DFT results

[HSE06] CoGe2 (cobalt digermanide) (space group Cmce, No. 64): volume of the conventional unit cell (24 atoms) = 333.2 Å³
[PBEsol] BaCo6As4 (space group I4/mmm, No. 139): cell volume (22 atoms) = 334.6 Å³